AsCa4Ge (space group P4/mmm, no. 123)
functional: BEEF-vdW
unit cell volume: 181.5 Å³
number of formula units Z: 1

Mo2N (dimolybdenum nitride) (space group R-3m, no. 166)
functional: DFT-r2SCAN
unit cell volume (hexagonal axes): 108.0 Å³
number of atoms in the cell: 9

AlAs9Ca11 (space group Iba2, no. 45)
functional: DFT-r2SCAN
unit-cell volume (Z = 4): 2072 Å³

D022 Ni3V
functional: SevenNet-l3i5 (machine-learned potential)
cell volume (8 atoms): 89.19 Å³

O3PtSr2 (space group Imm2, no. 44)
functional: r2SCAN+rVV10
unit cell volume: 909.0 Å³
number of formula units Z: 10

Ga8Zr (space group I4/mmm, no. 139)
functional: PET-OMAD-S (machine-learned potential)
unit cell volume: 310.1 Å³
number of atoms in the cell: 18

KO6TaW (space group R3m, no. 160)
functional: DFT-r2SCAN
unit cell volume (hexagonal axes): 359.6 Å³
number of atoms in the cell: 27
volume per atom: 13.32 Å³

B2F7Na (space group Pc, no. 7)
functional: DFT-r2SCAN
conventional cell volume (Z = 2): 277.8 Å³